Calculated properties

trigonal ZnSc2Mo3N6 [P3m1] (wavelength: 633, thickness: 10) was studied in r2SCAN+rVV10, where its b* value equals -5, its chroma in the L*a*b* color space equals 5, its integrated solar absorptance A_sol of an optically flat surface equals 57 %, its daylight transmittance at a film thickness of 10 nm equals 41 %, its hyperbolic bandwidth equals 0.00 eV and its variation of reflectance R with polarisation at 633 nm equals 3 points.